Sn$_{3}$AsP$_{2}$ (#139) was studied in r2SCAN meta-GGA, where its unscreened plasma energy of free electrons equals 8.64 eV, its least unscreened plasma energy over polarisations equals 8.43 eV, its lowest plasmon equals 16.28 eV, its sunlight absorbed by an opaque piece equals 28 %, its daylight through a 10 nm film equals 8 % and its width of hyperbolic range equals 0.00 eV.

Within r2SCAN meta-GGA, TiRh$_{2}$Sb (#139) is found to have a unscreened plasma energy of free electrons of 3.05 eV, a least unscreened plasma energy over polarisations of 2.77 eV, a lowest plasmon of 21.78 eV, a sunlight absorbed by an opaque piece of 47 %, a daylight through a 10 nm film of 19 % and a width of hyperbolic range of 0.00 eV.

Cu$_{4}$Dy$_{3}$Si$_{4}$ (#71) was studied in r2SCAN meta-GGA, where its unscreened plasma energy of free electrons equals 3.17 eV, its least unscreened plasma energy over polarisations equals 2.44 eV, its lowest plasmon equals 16.06 eV, its sunlight absorbed by an opaque piece equals 51 %, its daylight through a 10 nm film equals 26 % and its width of hyperbolic range equals 0.00 eV.

Al$_{8}$Sc$_{3}$Y (#160) was studied in r2SCAN meta-GGA, where its unscreened plasma energy of free electrons equals 3.77 eV, its least unscreened plasma energy over polarisations equals 3.69 eV, its lowest plasmon equals 14.93 eV, its plasmonic quality −ε1/ε2 at 633 nm equals 0.01, its sunlight absorbed by an opaque piece equals 41 % and its daylight through a 10 nm film equals 16 %.

WV$_{8}$Hf$_{3}$ (#156) was studied in r2SCAN meta-GGA, where its unscreened plasma energy of free electrons equals 2.42 eV, its least unscreened plasma energy over polarisations equals 2.19 eV, its lowest plasmon equals 19.78 eV, its plasmonic quality −ε1/ε2 at 633 nm equals 0.06, its sunlight absorbed by an opaque piece equals 36 % and its daylight through a 10 nm film equals 13 %.

Within r2SCAN meta-GGA, Pt$_{6}$BaB$_{4}$ (#164) is found to have a unscreened plasma energy of free electrons of 4.25 eV, a least unscreened plasma energy over polarisations of 3.97 eV, a lowest plasmon of 14.80 eV, a sunlight absorbed by an opaque piece of 50 %, a daylight through a 10 nm film of 32 % and a width of hyperbolic range of 0.04 eV.

SrRh4Si3 (P4/mmm) was studied in r2SCAN meta-GGA, where its unscreened plasma energy of free electrons equals 4.25 eV, its lowest plasmon equals 17.05 eV, its plasmonic quality −ε1/ε2 at 633 nm equals 0.02, its sunlight absorbed by an opaque piece equals 44 %, its daylight through a 10 nm film equals 28 % and its width of hyperbolic range equals 0.00 eV.

Hf4Ir2In5 (P2/m) was studied in r2SCAN meta-GGA, where its unscreened plasma energy of free electrons equals 3.64 eV, its least unscreened plasma energy over polarisations equals 2.22 eV, its lowest plasmon equals 13.93 eV, its sunlight absorbed by an opaque piece equals 42 %, its daylight through a 10 nm film equals 22 % and its width of hyperbolic range equals 0.00 eV.

RhLaAs (#187) was studied in r2SCAN meta-GGA, where its unscreened plasma energy of free electrons equals 4.25 eV, its least unscreened plasma energy over polarisations equals 2.20 eV, its lowest plasmon equals 13.34 eV, its plasmonic quality −ε1/ε2 at 633 nm equals 0.09, its sunlight absorbed by an opaque piece equals 48 % and its daylight through a 10 nm film equals 34 %.

Within r2SCAN meta-GGA, MnNi3 (Cmmm) is found to have a unscreened plasma energy of free electrons of 6.37 eV, a least unscreened plasma energy over polarisations of 6.23 eV, a lowest plasmon of 7.38 eV, a plasmonic quality −ε1/ε2 at 633 nm of 0.27, a sunlight absorbed by an opaque piece of 35 % and a daylight through a 10 nm film of 24 %.

Within r2SCAN meta-GGA, AgSr$_{2}$Ge$_{2}$Si (#69) is found to have a unscreened plasma energy of free electrons of 1.62 eV, a least unscreened plasma energy over polarisations of 1.25 eV, a lowest plasmon of 12.49 eV, a sunlight absorbed by an opaque piece of 58 %, a daylight through a 10 nm film of 25 % and a width of hyperbolic range of 0.00 eV.

Within r2SCAN meta-GGA, TaCu$_{2}$Ge (#123) is found to have a unscreened plasma energy of free electrons of 4.78 eV, a least unscreened plasma energy over polarisations of 3.79 eV, a lowest plasmon of 17.84 eV, a sunlight absorbed by an opaque piece of 50 %, a daylight through a 10 nm film of 26 % and a width of hyperbolic range of 0.00 eV.

Y2Ir4InSn3 (P-4m2) was studied in r2SCAN meta-GGA, where its unscreened plasma energy of free electrons equals 3.77 eV, its least unscreened plasma energy over polarisations equals 2.98 eV, its lowest plasmon equals 13.92 eV, its sunlight absorbed by an opaque piece equals 45 %, its daylight through a 10 nm film equals 28 % and its width of hyperbolic range equals 0.00 eV.

Within r²SCAN+rVV10, PaHg$_{2}$Cl$_{5}$ (#139) is found to have a unscreened plasma energy of free electrons of 2.41 eV, a least unscreened plasma energy over polarisations of 0.13 eV, a lowest plasmon of 2.71 eV, a width of clear window above plasmon of 1.00 eV and a sunlight absorbed by an opaque piece of 65 %.

Within r2SCAN meta-GGA, PtGe2 (P21/c) is found to have a unscreened plasma energy of free electrons of 4.92 eV, a least unscreened plasma energy over polarisations of 4.11 eV, a lowest plasmon of 18.01 eV, a plasmonic quality −ε1/ε2 at 633 nm of 0.04, a sunlight absorbed by an opaque piece of 40 % and a daylight through a 10 nm film of 31 %.

Within r2SCAN meta-GGA, AlRh$_{2}$Sc$_{8}$ (#44) is found to have a unscreened plasma energy of free electrons of 1.83 eV, a least unscreened plasma energy over polarisations of 1.65 eV, a lowest plasmon of 13.12 eV, a plasmonic quality −ε1/ε2 at 633 nm of 0.05, a sunlight absorbed by an opaque piece of 46 % and a daylight through a 10 nm film of 29 %.

ScZrV2Sb2 (I4mm) was studied in r2SCAN meta-GGA, where its unscreened plasma energy of free electrons equals 2.61 eV, its least unscreened plasma energy over polarisations equals 1.60 eV, its lowest plasmon equals 17.25 eV, its sunlight absorbed by an opaque piece equals 49 %, its daylight through a 10 nm film equals 28 % and its width of hyperbolic range equals 0.00 eV.

Within r2SCAN meta-GGA, MoSb$_{2}$S (#12) is found to have a unscreened plasma energy of free electrons of 2.16 eV, a least unscreened plasma energy over polarisations of 0.42 eV, a lowest plasmon of 18.77 eV, a sunlight absorbed by an opaque piece of 54 %, a daylight through a 10 nm film of 24 % and a width of hyperbolic range of 0.09 eV.

Ga$_{2}$Ag$_{9}$Ca$_{3}$ (#71) was studied in r2SCAN meta-GGA, where its unscreened plasma energy of free electrons equals 4.60 eV, its least unscreened plasma energy over polarisations equals 3.81 eV, its lowest plasmon equals 8.62 eV, its plasmonic quality −ε1/ε2 at 633 nm equals 1.4, its sunlight absorbed by an opaque piece equals 22 % and its daylight through a 10 nm film equals 35 %.

Within r2SCAN meta-GGA, Ga$_{2}$Ru$_{2}$Y$_{2}$C (#12) is found to have a unscreened plasma energy of free electrons of 3.37 eV, a least unscreened plasma energy over polarisations of 2.15 eV, a lowest plasmon of 15.59 eV, a sunlight absorbed by an opaque piece of 49 %, a daylight through a 10 nm film of 25 % and a width of hyperbolic range of 0.00 eV.

Within r2SCAN meta-GGA, TiZrN$_{2}$ (#166) is found to have a unscreened plasma energy of free electrons of 7.48 eV, a least unscreened plasma energy over polarisations of 7.39 eV, a lowest plasmon of 15.10 eV, a plasmonic quality −ε1/ε2 at 633 nm of 3.8, a sunlight absorbed by an opaque piece of 20 % and a daylight through a 10 nm film of 67 %.

Ir$_{2}$B$_{3}$ (#194) was studied in r2SCAN meta-GGA, where its unscreened plasma energy of free electrons equals 4.69 eV, its least unscreened plasma energy over polarisations equals 2.13 eV, its plasmonic quality −ε1/ε2 at 633 nm equals 0.02, its sunlight absorbed by an opaque piece equals 42 % and its width of hyperbolic range equals 0.00 eV.

Within r2SCAN meta-GGA, Au$_{6}$Pd$_{5}$Ca (#65) is found to have a unscreened plasma energy of free electrons of 4.98 eV, a least unscreened plasma energy over polarisations of 4.18 eV, a plasmonic quality −ε1/ε2 at 633 nm of 0.25, a sunlight absorbed by an opaque piece of 39 %, a daylight through a 10 nm film of 30 % and a width of hyperbolic range of 0.00 eV.

Ni$_{6}$GeAs (#123) was studied in r2SCAN meta-GGA, where its unscreened plasma energy of free electrons equals 2.94 eV, its least unscreened plasma energy over polarisations equals 2.68 eV, its lowest plasmon equals 18.62 eV, its plasmonic quality −ε1/ε2 at 633 nm equals 0.58, its sunlight absorbed by an opaque piece equals 36 % and its daylight through a 10 nm film equals 21 %.